Task: estimate the r2SCAN result for CaCu4As2 (R-3m).
Answer: formation energy -0.41 eV per atom

Task: estimate the r2SCAN result for michenerite (BiPdTe).
Answer: formation energy -0.35 eV per atom

Task: estimate the r2SCAN+rVV10 result for tetragonal ZnBeTe$_2$ (P-4m2, no. 115).
Answer: formation energy -0.48 eV per atom

Task: estimate the r2SCAN+rVV10 result for Cs2P3 (Fmmm).
Answer: formation energy -0.62 eV per atom

Q: What does r2SCAN+rVV10 give for Li2Sr3CuP3 (P-62m)?
A: The formation energy is -1.02 eV per atom.

Q: What does r2SCAN give for trigonal Rb$_3$Au$_2$Cl (P-3m1, no. 164)?
A: The formation energy is -0.92 eV per atom.

Task: estimate the PBEsol result for MgZn2Se3 (I-4m2).
Answer: formation energy -0.84 eV per atom

Q: What does r2SCAN give for tetragonal MnRhIrGe (P4/nmm, no. 129)?
A: The formation energy is -0.46 eV per atom.